MgTiNi2Bi2 (I-42d) by r²SCAN → Fröhlich coupling constant α for holes 0.129, Eb (hole polaron) 3.7 meV, averaged LO-phonon energy ELO 28 meV
AgCuZnSiTe4 (I-4) by r2SCAN+rVV10 and r2SCAN → Fröhlich coupling constant α for holes 0.210, Eb (hole polaron) 5.0 meV, polaron mass for holes 0.39 m_e, averaged LO-phonon energy ELO 24 meV